First-principles data

* glassy Fe0.56Ta0.16Si0.12B0.16: r2SCAN meta-GGA (remark: a learned potential made the glass) vibrational entropy at 300 K 3.18 k_B per atom, zero-point energy 47.2 meV/atom